Simulation summary

Calculations on the silver copper titanium sulfide Ag2Cu2TiS4 (I-42m, no. 121) with r2SCAN + SOC yield a valence spin splitting of 17 meV and a conduction spin splitting of 4 meV.
Calculations on SrTiF6 (R-3m) with r2SCAN + SOC yield a valence spin splitting of 0.00 meV, a valence spin splitting coefficient α of 0.00 eV Å, a conduction spin splitting of 0.00 meV and a conduction spin splitting coefficient α of 0.00 eV Å.
With r2SCAN + SOC, we obtain for C4H12N2O8SeU (C2/m) a valence spin splitting of 0.00 meV, a valence spin splitting coefficient α of 0.00 eV Å, a conduction spin splitting of 0.00 meV and a conduction spin splitting coefficient α of 0.00 eV Å.
Calculations on C10H16N2O3S4 (C2/c) with r2SCAN + SOC yield a valence spin splitting of 0.00 meV, a valence spin splitting coefficient α of 0.00 eV Å, a conduction spin splitting of 0.00 meV and a conduction spin splitting coefficient α of 0.00 eV Å.
With r2SCAN + SOC, we obtain for C15H12AgF3N4O3S (P-1, no. 2) a valence spin splitting of 0.00 meV, a valence spin splitting coefficient α of 0.00 eV Å, a conduction spin splitting of 0.00 meV and a conduction spin splitting coefficient α of 0.00 eV Å.
Calculations on the lithium palladium hafnium oxide Li4PdHfO6 (C2, no. 5) with r2SCAN + SOC yield a valence spin splitting of 12 meV and a conduction spin splitting of 6 meV.
Calculations on the strontium calcium tin hydride SrCa2SnH2 (Cmcm, no. 63) with r2SCAN + SOC yield a valence spin splitting of 0.00 meV, a valence spin splitting coefficient α of 0.00 eV Å, a conduction spin splitting of 0.00 meV and a conduction spin splitting coefficient α of 0.00 eV Å.
With r2SCAN + SOC, we obtain for Tl2NbSCl5 (I4mm) a valence spin splitting of 0.00 meV, a valence spin splitting coefficient α of 0.07 eV Å and a conduction spin splitting of 0.00 meV.
With r2SCAN + SOC, we obtain for Y4Te3Se2S2 (C2/m, no. 12) a valence spin splitting of 0.00 meV, a valence spin splitting coefficient α of 0.00 eV Å, a conduction spin splitting of 0.00 meV and a conduction spin splitting coefficient α of 0.00 eV Å.
Calculations on Mg2BaSi2O7 (C2/c, no. 15) with r2SCAN + SOC yield a valence spin splitting of 0.00 meV, a valence spin splitting coefficient α of 0.00 eV Å, a conduction spin splitting of 0.00 meV and a conduction spin splitting coefficient α of 0.00 eV Å.
Calculations on the potassium bismuth bromide K3BiBr6 (P21/c, no. 14) with r2SCAN + SOC yield a valence spin splitting of 0.00 meV, a valence spin splitting coefficient α of 0.00 eV Å, a conduction spin splitting of 0.00 meV and a conduction spin splitting coefficient α of 0.00 eV Å.
With r2SCAN + SOC, we obtain for ZnGeF6 (Fm-3m) a valence spin splitting of 0.00 meV, a valence spin splitting coefficient α of 0.00 eV Å, a conduction spin splitting of 0.00 meV and a conduction spin splitting coefficient α of 0.00 eV Å.